DFT results

Q: What does HSE06 with spin–orbit coupling give for In$_{x}$Ga$_{1-x}$P (x = 0.5)/Ge grown on GaAs(110)?
A: The band offset VBM(In$_{0.5}$Ga$_{0.5}$P) − VBM(Ge) is -1.00 eV, the theoretical energy gap of In$_{0.5}$Ga$_{0.5}$P is 1.95 eV and the theoretical energy gap of Ge is 0.711 eV.

Q: What does r2SCAN meta-GGA give for CaZn$_{6}$Ge$_{2}$ (P4/mmm)?
A: The unscreened Drude ħω_p is 6.16 eV, the lowest unscreened intraband plasma energy over electric-field directions is 5.91 eV, the lowest plasmon energy is 13.32 eV, the localized surface plasmon resonance quality factor −ε$_{1}$/ε$_{2}$ at 633 nm is 0.20, the α$_{s}$ (opaque sample) is 35 % and the visible light transmittance of a 10 nm film is 17 %.